Calculated properties

compound & symmetry & functional & average electron effective mass [m₀] \\
\hline
C$_{12}$H$_{13}$N$_5$O$_2$ & P$\bar{1}$, No. 2 & r2SCAN+rVV10 & 5.30 \\
Sr6SnS8 & Fm-3m & HSE06 & 0.39 \\
SrK$_2$CsCl$_5$ & Immm, No. 71 & r2SCAN+rVV10 & 0.48 \\
HgZn3TeS3 & Cm & r²SCAN & 0.13 \\
NaAlAsO$_4$F & C2/c, No. 15 & r²SCAN & 0.49 \\
ZrAuRbTe$_3$ & P2$_1$/m, No. 11 & r2SCAN+rVV10 & 0.57 \\
Zn$_2$MgO$_3$ & Imm2, No. 44 & r²SCAN & 0.28 \\
Bi$_2$Pb$_3$Te$_6$ & R$\bar{3}$m, No. 166 & rVV10 & 0.14 \\
UK$_2$OS$_3$ & Immm, No. 71 & r2SCAN+rVV10 & 4.80 \\
InSr$_3$As$_3$ & Pnma, No. 62 & r2SCAN+rVV10 & 0.31 \\
Zn$_3$Mg$_3$S$_2$Te$_4$ & Cm, No. 8 & HSE06 & 0.19 \\
PbBa$_4$Br$_{10}$ & Immm, No. 71 & r2SCAN+rVV10 & 1.30 \\
CdMnH2Cl8 & C2/m & r2SCAN+U+rVV10 & 4.00 \\
ErSeF & Pnma, No. 62 & r²SCAN & 0.72 \\
MgCs$_2$ICl$_3$ & Immm, No. 71 & PBEsol & 0.38 \\
MoMgSrRaO$_6$ & F$\bar{4}$3m, No. 216 & LDA+U & 1.07 \\